Simulation summary

| crystal | space group | case | functional | result |
|---|---|---|---|---|
| Cu5Au6Al | P2/m | - | r²SCAN | DOS at EF with SOC 0.29 per eV per atom |
| Ti2Si5C7 | R3m | - | r²SCAN | average volume per atom 11 A^3/atom |
| TaNbMnFe intermetallic | F-43m | - | r²SCAN | density of states at the Fermi level 0.55 per eV per atom |
| SrS2 (strontium disulfide) | I4/mcm | interstitial H | r2SCAN with HSE06 band edges | free-to-bound emission linewidth at room temperature (electron capture in charge state 0) 0.38 eV |
| Cu2CdGeTe2S2 (101) surface | C2 | - | r²SCAN | surface energy γ 0.4 J/m² |
| Sr2ScSbO6 | Fm-3m | - | r2SCAN+D3(BJ) | average volume per atom 13 A^3/atom |
| MgTiTa | P4/nmm | - | r²SCAN | absorptive part of the interband relative permittivity at 0.5 eV 37; absorptive part of the interband relative permittivity at 0.75 eV 65; absorptive part of the interband relative permittivity at 1 eV 56; absorptive part of the interband relative permittivity at 1.25 eV 39; absorptive part of the interband relative permittivity at 1.5 eV 35; absorptive part of the interband relative permittivity at 2 eV 17 |
| YMg14Fe intermetallic | Amm2 | - | r²SCAN | Y 4d electron count per atom (filled states) 3.0; occupied Y 4d band center relative to the Fermi level -1.30 eV; Fe 3d electron count per atom (filled states) 6.7; occupied Fe 3d band center relative to the Fermi level -2.55 eV |
| Al2P (aluminum phosphide) | P-3m1 | - | HISS | lowest optical-branch frequency at the BZ center (negative for an imaginary mode) 107.3 1/cm |
| BaAu4Zn2 | I4/mmm | - | r²SCAN | unscreened free-carrier plasma energy ħω_p 4.70 eV; minimum unscreened plasma energy over polarizations 4.59 eV; negative of the ratio of the real to the imaginary part of the permittivity at 633 nm 0.14; absorptance averaged over the solar spectrum in the opaque limit 36 %; light transmittance τv of a 10 nm layer 20 %; hyperbolic window width 0.00 eV |
| ZnGaSnSb3 | Imm2 | - | r2SCAN+rVV10 | vibrational Helmholtz free energy at 50 K 23 meV per atom; vibrational Helmholtz free energy at 100 K 17 meV per atom; vibrational Helmholtz free energy at 200 K -8 meV per atom; vibrational Helmholtz free energy at 298 K -45 meV per atom; vibrational Helmholtz free energy at 600 K -201 meV per atom; vibrational Helmholtz free energy at 1000 K -468 meV per atom |
| CoPt3 intermetallic | Pm-3m | ε_[001] = +0.5%, uniaxial | PET-OMat-S (machine-learned potential) | ΔE vs. the undeformed cell 0.182 meV per atom; uniaxial stress σ (positive in tension) 0.795 GPa |